First-principles data

- Si2C3 in R3m: PET-MAD-S 1.6 (machine-learned potential) cell volume (hexagonal axes) 288.7 Å³, number of formula units Z 6
- Pb2 S1 Se1 in P4/mmm, #123: MACE-MPA-0 (machine-learned potential) cell volume 115.3 Å³, number of formula units Z 1
- BaAs2 in C2/c: HSE06 cell volume (12 atoms) 343.3 Å³
- C2 Ge2 Si3 Sn1 in P3m1, #156: GGA-PBE cell volume 129.6 Å³, number of formula units Z 1